First-principles data

r²SCAN run on Zr2MoO4(PO4)2 [Pbcn] finished: electron density of states mass = 7.1 m_e, effective density of conduction states at 300 K = 4.7e+20 per cm³, distance to the next conduction band = 0.00 eV, hole mass = 12 m_e, hole density of states mass = 9.3 m_e, effective density of valence states at 300 K = 7.1e+20 per cm³
r²SCAN+rVV10 run on HgGdKS3 [Cmcm] finished: electron density of states mass = 0.36 m_e, effective density of conduction states at 300 K = 5.4e+18 per cm³, distance to the next conduction band of its spin = 0.56 eV, hole mass = 1.2 m_e, hole density of states mass = 1.6 m_e, effective density of valence states at 300 K = 5.3e+19 per cm³